First-principles data

[r2SCAN+U shifted to the HSE06 gap] SrCrReO6 (space group P312): calculated excess of the optical onset over the energy gap = 0.24 eV, absorption threshold for vertical transitions at α = 10 μm⁻¹ = 3.00 eV, 589 nm absorption coefficient due to k-conserving transitions = 0.00 per μm, ideal solar cell efficiency for a 0.5 μm thick absorber with direct absorption only = 8.0 %
[r2SCAN] Na2SrV4O12 (space group P4/nbm): electron DOS mass m_de = 27 mₑ, electron effective density of states (Nc) at 300 K = 3.6e+21 per cm³, E_CB2 − E_CB1 = 0.00 eV, hole mass = 4.8 mₑ, effective hole mass for density of states calculations = 5.1 mₑ, effective valence band density of states (300 K) = 2.9e+20 per cm³
[r2SCAN] Ta2Ni3Ge (space group P63/mmc): imaginary dielectric function ε_2 (interband only) at 0.5 eV = 59, imaginary dielectric function ε_2 (interband only) at 0.75 eV = 44, imaginary dielectric function ε_2 (interband only) at 1 eV = 45, imaginary dielectric function ε_2 (interband only) at 1.25 eV = 43, imaginary dielectric function ε_2 (interband only) at 1.5 eV = 36, imaginary dielectric function ε_2 (interband only) at 2 eV = 22
[r2SCAN+rVV10] K4Pr3NpS8 (space group R-3m) (remark: 4f levels left out): convex hull distance ΔE_hull = 0.0 meV atom⁻¹, density = 4.02 g/cm^3, total magnetization excluding 4f moments = 4 μB per formula unit, energy of formation including the spin-orbit interaction = -2.065 eV per atom
[r2SCAN] Sc3In3Al2N8 (space group P2/m): frequency of the lowest Γ-point optical mode (negative values denote imaginary frequencies) = 120.0 1/cm, orientationally averaged electronic relative permittivity ε_r,∞ = 7.547, zero-frequency electronic refractive index (directional average) = 2.747
[r2SCAN+U] VO (space group Cmcm): rigidity modulus = 107 GPa, tensile modulus = 269 GPa
[r2SCAN+U] Sr2Ca2Mn3FeO12 (space group Pm): nearest-neighbour Mn–O distance = 1.88 Å, nearest-neighbour Fe–O distance = 1.90 Å, nearest-neighbour Ca–O distance = 2.36 Å, nearest-neighbour Sr–O distance = 2.46 Å
[r2SCAN] RhPd2Au (space group R-3m): density of states at the Fermi level = 0.93 per eV per atom
[r2SCAN] Y2ScIrGa3Ge2 (space group Amm2): mean Bader atomic volume of yttrium = 15.4 Å^3, mean Bader atomic volume of scandium = 11.9 Å^3, mean Bader atomic volume of iridium = 24.8 Å^3, mean Bader atomic volume of gallium = 16.7 Å^3, mean Bader atomic volume of germanium = 26.1 Å^3
[HSE06] CuAlGeSiAs4 (space group I-4): calculated minimum direct band gap = 0.52 eV, energy relative to the most stable decomposition products = 28 meV atom⁻¹
[r2SCAN] Hf2ZrAlN (space group Cmcm): single-crystal elastic constant C44 = 90.7 GPa, single-crystal elastic constant C55 = 126 GPa, single-crystal elastic constant C66 = 142 GPa
[r2SCAN+rVV10] ZnIrCl6 (space group C2), 193Ir Mössbauer spectrum: iridium isomer shift referenced to metallic iridium = -1.12 mm/s
[r2SCAN] Gd5Rh3 (space group P63/mcm): ρλ along the worst axis = 39.8 ×10⁻¹⁶ Ω m², transport spin polarization = 6 %
[HSE06] La2Pd4Ge3As (space group P4mm), V_La⁰ center (next to 8 Ge and 8 Pd), 30-atom cell: density of states within about 0.4 eV of the Fermi energy = 0.426 states/eV per atom
[r2SCAN] Ag2Ta4O11 (space group R-3c): convex hull distance ΔE_hull = 0.0 meV atom⁻¹, energy of cohesion = 6.65 eV per atom, density = 9.00 g/cm^3, energy of formation including the spin-orbit interaction = -2.593 eV per atom
[r2SCAN] CuGa2AsS2 (space group I-4m2): calculated band gap E_g = 0.40 eV
[r2SCAN with spin–orbit coupling] strontium pyrotantalate (Sr2Ta2O7) (space group Fd-3m), electrons: maximum PF/τ at 300 K = 8.6 ×10¹⁰ W/(m K² s), maximum PF/τ at 600 K = 18 ×10¹⁰ W/(m K² s), maximum PF/τ at 900 K = 20 ×10¹⁰ W/(m K² s)
[r2SCAN] GdCoC (space group P42/mmc) (remark: metallic, and in good metals electrons carry most of the heat): bulk modulus divided by modulus of rigidity = 2.35, longitudinal acoustic velocity = 5.02 km/s, shear wave velocity = 2.61 km/s, average sound velocity = 2.92 km/s, characteristic Debye temperature Θ = 348 K, minimal lattice thermal conductivity (k_min) = 0.91 W/m-K
[r2SCAN+rVV10] BaSm2S4 (space group Pnma), at 600 K: median group velocity v_g of the heat carriers in the direction of maximum thermal conductivity = 1.9 km/s, median relaxation time of heat-carrying phonons along the highest-κ direction = 4.6 ps
[r2SCAN+rVV10] C14H34N12O12S4 (space group P-1): heat of formation = -0.54 eV per atom
[r2SCAN] V2RhPt5 (space group Amm2): density of states at the Fermi level = 0.93 per eV per atom
[HSE06] Pb5SnS6 (space group P2/m): heat of formation = -0.51 eV per atom
[BLYP] tetragonal dimolybdenum nitride: lattice constant a = 4.311 Å, unit-cell edge length c = 8.135 Å [experiment: a = 4.2, c = 8.01 Å (tetragonal)]
[r2SCAN+U shifted to the HSE06 gap] V3P6O20 (space group C2221): calculated excess of the optical onset over the energy gap = 0.00 eV, absorption threshold for vertical transitions at α = 10 μm⁻¹ = 2.11 eV, ideal solar cell efficiency for a 0.5 μm thick absorber with direct absorption only = 13.8 %